Simulation summary

1. MoW3O12 (P4): SevenNet-l3i5 (machine-learned potential) unit-cell volume 230.2 Å³, number of formula units Z 1, volume per atom 14.39 Å³
2. HfOI2 (R3m): vdW-DF-cx unit-cell volume (hexagonal axes) 282.6 Å³, number of atoms in the cell 12
3. Co8YLa3P8 (P4/mmm): r²SCAN unit-cell volume (Z = 1) 307.8 Å³
4. VCrP2 (Imm2): MACE-MPA-0 (machine-learned potential) unit-cell volume (8 atoms) 101.9 Å³, volume per atom 12.73 Å³
5. Cu2Al3 (P-3m1): PET-OMat-S (machine-learned potential) unit-cell volume (Z = 1) 74.38 Å³
6. B2 AlCo (Pm-3m): DFT-LDA unit-cell volume (2 atoms) 21.92 Å³
7. SnNa2Br4 (Cmmm): r²SCAN unit-cell volume 431.3 Å³, number of atoms in the cell 14, volume per atom 30.81 Å³
8. Gd8O8SeS3 (P-3m1): GGA-PBE unit-cell volume 351.7 Å³, number of formula units Z 1, volume per atom 17.58 Å³
9. CaTe3 (P4/mmm): GGA-PBEsol unit-cell volume 126.2 Å³, number of formula units Z 1
10. GaNa4Cl5 (C2/m): r²SCAN unit-cell volume 459.7 Å³, number of atoms in the cell 20
11. PbCa2Br6 (P-3m1): SevenNet-0 (machine-learned potential) unit-cell volume 287.0 Å³, number of formula units Z 1, volume per atom 31.89 Å³
12. Al2Ca3O6 (R-3m): HSE unit-cell volume (hexagonal axes, Z = 9) 1363 Å³, volume per atom 13.77 Å³
13. Cr2TaO6 (P42/mnm): r²SCAN unit-cell volume 185.9 Å³, number of formula units Z 2
14. NbTaSiGe (Pmm2): CHGNet 0.3.0 (machine-learned potential) (remark: doubtful: it relaxed to a cell whose proportions differ from the given one's by over 8%) unit-cell volume 134.3 Å³, number of atoms in the cell 8
15. Ta3B4 (Immm): r²SCAN unit-cell volume (14 atoms) 144.2 Å³, volume per atom 10.30 Å³
16. hcp Mg (P6_3/mmc): r2SCAN+rVV10 unit-cell volume (2 atoms) 44.94 Å³
17. Mg5ZnTe3Se3 (R3): OFR2 unit-cell volume (hexagonal axes, Z = 3) 1023 Å³
18. Lu3LaTe6 (C2/m): HSE unit-cell volume 720.4 Å³, number of formula units Z 2, volume per atom 36.02 Å³
19. AlBN2 (P-4m2): GGA-PBEsol unit-cell volume 64.14 Å³, number of formula units Z 2, volume per atom 8.018 Å³
20. Fe2CoPd8 (C2/m): GGA-PBEsol unit-cell volume 303.0 Å³, number of formula units Z 2
21. AlIn2N2Sb (P3m1): GGA-PBEsol unit-cell volume 109.3 Å³, number of formula units Z 1
22. Ag7Mg2 (Cmcm): r²SCAN unit-cell volume (36 atoms) 629.3 Å³
23. Rb2HfBr2F4 (I4/mmm): r2SCAN+rVV10 unit-cell volume 466.4 Å³, number of atoms in the cell 18
24. MnSi2 (Fm-3m): HSE unit-cell volume (12 atoms) 171.8 Å³, volume per atom 14.32 Å³